We ran r2SCAN, with faces that a learned potential relaxed and DFT didn't on IrNiO4 in Cmmm, #65 and found that its E_form of a 5 nm particle from MLFF-relaxed slabs not re-relaxed in DFT is -0.845 eV atom⁻¹.